Within BLYP+D3(BJ), CaBi2O6 (space group P-31m) (remark: doubtful: it relaxed to a cell whose proportions differ from the given one's by over 8%) is found to have a lowest Γ-point phonon frequency excluding acoustic modes (imaginary reported as negative) of 49.19 cm^-1.

Within r2SCAN meta-GGA, AgBiF4 (space group I41/amd) (+2.4% biaxial strain in the (001) plane) is found to have a lowest Γ-point phonon frequency excluding acoustic modes (imaginary reported as negative) of 34.68 cm^-1.

Within HSE06 hybrid DFT, rhombohedral Al7 As5 Sb2 (space group R3m) (at 1.5 GPa) is found to have a lowest Γ-point phonon frequency excluding acoustic modes (imaginary reported as negative) of 37.10 cm^-1.

monoclinic Pd1 Sn1 Te4 (space group C2/m) was studied in vdW-DF2, where its lowest Γ-point phonon frequency excluding acoustic modes (imaginary reported as negative) equals 47.31 cm^-1.

Within PET-MAD-S 1.6 (machine-learned potential), tetragonal Mo8 W1 (space group I4/mmm) (+1.2% biaxial strain in the (100) plane) is found to have a lowest Γ-point phonon frequency excluding acoustic modes (imaginary reported as negative) of 98.19 cm^-1.

tetragonal Co1 La1 Sn5 (space group P4/mmm) was studied in PET-OMat-S (machine-learned potential), where its lowest Γ-point phonon frequency excluding acoustic modes (imaginary reported as negative) equals 46.03 cm^-1.

Ti6C5 (space group C2/m) was studied in MACE-MPA-0 (machine-learned potential), where its lowest Γ-point phonon frequency excluding acoustic modes (imaginary reported as negative) equals 235.5 cm^-1.

GeC2N4 (space group Pn-3m) was studied in vdW-DF3-opt2, where its lowest Γ-point phonon frequency excluding acoustic modes (imaginary reported as negative) equals -163.9 cm^-1.

cubic Cu1 Ga1 La1 Mg1 (space group F-43m) was studied in HSE06 hybrid DFT, where its lowest Γ-point phonon frequency excluding acoustic modes (imaginary reported as negative) equals 87.52 cm^-1.

Within PET-OMat-S (machine-learned potential), tetragonal Mo1 Ta2 V2 W1 (space group P4mm) is found to have a lowest Γ-point phonon frequency excluding acoustic modes (imaginary reported as negative) of 48.48 cm^-1.

V2PdCuS4 (space group P-3m1) was studied in DFT (PBEsol), where its lowest Γ-point phonon frequency excluding acoustic modes (imaginary reported as negative) equals 42.73 cm^-1.

Within r2SCAN meta-GGA, ilmenite-type ZnSnO3 (space group R-3) (-3% biaxial strain in the (0001) plane) is found to have a lowest Γ-point phonon frequency excluding acoustic modes (imaginary reported as negative) of 128.2 cm^-1, a direction-averaged optical dielectric constant of 4.141, a polarization-averaged long-wavelength refractive index of 2.035 and an optical anisotropy Δn (n<sub>e</sub> − n<sub>o</sub>) of -0.030.

Ru3Pt2Ni (space group P4/mmm) (+1.5% biaxial strain in the (100) plane, other dimensions held) was studied in MACE-MPA-0 (machine-learned potential), where its lowest Γ-point phonon frequency excluding acoustic modes (imaginary reported as negative) equals 77.19 cm^-1.

beta-copper(I) tetraiodomercurate(II) (space group I-42m) (+1.5% uniaxial strain along [001]) was studied in DFT-LDA, where its lowest Γ-point phonon frequency excluding acoustic modes (imaginary reported as negative) equals 39.47 cm^-1.

Within MACE-MPA-0 (machine-learned potential), trigonal Al1 Mo2 N4 W1 (space group P3m1) is found to have a lowest Γ-point phonon frequency excluding acoustic modes (imaginary reported as negative) of 48.83 cm^-1.

Within PET-OMat-S (machine-learned potential), rhombohedral Pt1 Ta4 (space group R-3m) is found to have a lowest Γ-point phonon frequency excluding acoustic modes (imaginary reported as negative) of 97.63 cm^-1.